DFT results

YMnBr (space group No. 164), u: 6.0, j: 0.82, double counting: following, kelvin: 600
functional: PBEsol+DMFT at 600 K with U = 6 eV and J = 0.82 eV, paramagnetic
PM-state E_gap (DMFT): 0.0 eV
ratio of the DMFT effective mass to the band mass: 1.6
γ per formula unit (DMFT): 5.5 mJ/(mol K²)
largest long-lived local moment along one axis in paramagnetic DMFT: 0.6 μB
largest DMFT instantaneous local moment m_inst along the spin quantisation axis: 2.32 μB